Calculated properties

We ran DFT-r2SCAN on Pt5TeY in P4/mmm and found that its cell volume (7 atoms) is 128.8 Å³ and its volume per atom is 18.41 Å³.
We ran r2SCAN+rVV10 on NaNbSe2 in P63/mmc and found that its cell volume is 161.2 Å³ and its number of atoms in the cell is 8.